{"compound": "BaCu2S2", "space_group": "I41/amd", "method": "r2SCAN", "mean Bader effective charge QB of Ba [e]": 1.49, "mean Bader effective charge QB of Cu [e]": 0.36, "mean Bader effective charge QB of S [e]": -1.10}
{"compound": "anticotunnite lithia", "system": "at 300 K", "method": "r2SCAN", "Λ_median of heat-carrying phonons [nm]": 3.5, "median group velocity of heat-carrying phonons [km s⁻¹]": 4.5, "median lifetime of heat-carrying phonons [ps]": 0.74}